Simulation summary

ZnAl₂O₄ (space group R-3) by r2SCAN0 -> static dielectric constant ε_0 5.8 [experiment: ZnAl2O4 (spinel, Fd-3m): static permittivity = 8.5 (ceramic, microwave frequency)]
MgC₂S₂O₆F₆ (space group R-3) by r2SCAN and r2SCAN+rVV10 -> static dielectric constant ε_0 3.3
BiScTe₃ (space group R3m) by r2SCAN and r2SCAN+rVV10 -> static dielectric constant ε_0 34.3
columbite-type MnV₂O₆ by r2SCAN+U, with HSE06's ε∞ -> static dielectric constant ε_0 24.5